Calculated properties

Formula & Symmetry & System & Theory & Result \\
\hline
C$_{13}$H$_{16}$N$_{2}$O$_{9}$ & P2$_{1}$ & - & r2SCAN+rVV10 & E(VB) − E(VB−1) 0.00 eV \\
RbVF$_{4}$·2H$_{2}$O & C2/c & at 300 K & r2SCAN+U & median v$_{g}$ (heat carriers) 1.5 km/s \\
Cd$_{5}$HgS$_{4}$Te$_{2}$ & P1 & - & PET-MAD-S 1.6 (machine-learned potential) & B$_{0}$ 50 GPa \\
Ti$_{5}$Fe$_{6}$Al & Immm & - & DFT (r2SCAN) & plasma frequency ω$_{p}$ 3.29 eV; RMS Fermi velocity 4.60 ×10⁵ m/s; figure of merit ρ$_{0λ}$ 21.4 ×10⁻¹⁶ Ω m²; minimum plasma frequency 2.90 eV; plasma frequency along the direction where it is highest 3.61 eV; ρλ product along the best axis 17.8 ×10⁻¹⁶ Ω m² \\